We ran r2SCAN on Ru8GaSr7F48 (No. 1) (remark: the magnetic order is undecided) and found that its net magnetic moment is 15.00 μB per formula unit.

We ran r2SCAN on MnZnKF6 (No. 74) and found that its net magnetic moment is 0.00 μB per formula unit.

When SrAl2Te4 (I422) is calculated with r2SCAN, the net magnetic moment is 0.00 μB per formula unit.

We ran r2SCAN on TiCuLaBa2O7 (No. 107) and found that its net magnetic moment is 0.00 μB per formula unit.

When CoMnB2 (No. 11) is calculated with LDA (remark: other calculations of this phase find no net moment), the net magnetic moment is 1.73 μB per formula unit.

We ran PBE on Ga2IrMg (No. 225) and found that its net magnetic moment is 0.00 μB per formula unit.

When AlCoTlF6 (No. 150) is calculated with PBE+U (remark: another spin order may be lower), the net magnetic moment is 3.00 μB per formula unit.

When AcPtGe (I41md) is calculated with r2SCAN, the net magnetic moment is 0.00 μB per formula unit.

We ran r2SCAN on NaLa4In2N3 (R-3m) and found that its net magnetic moment is 0.00 μB per formula unit.

We ran r2SCAN on NaSr6O8 (No. 8) (remark: the magnetic order is undecided) and found that its net magnetic moment is 1.00 μB per formula unit.

When ThRu2 (Fd-3m) is calculated with r2SCAN+rVV10 (remark: the magnetic order is undecided), the net magnetic moment is 0.37 μB per formula unit.

When WOSe2 (No. 127) is calculated with r2SCAN+rVV10, the net magnetic moment is 0.00 μB per formula unit.

When AlMg6Li2 (No. 12) is calculated with r2SCAN, the net magnetic moment is 0.00 μB per formula unit.

When AlS (Pnma) is calculated with r2SCAN, the net magnetic moment is 0.00 μB per formula unit.

We ran r2SCAN on Lu2Te4O11 (No. 15) and found that its net magnetic moment is 0.00 μB per formula unit.

When LiFeVP2O8F2 (No. 1) is calculated with r2SCAN+U, the net magnetic moment is 0.00 μB per formula unit.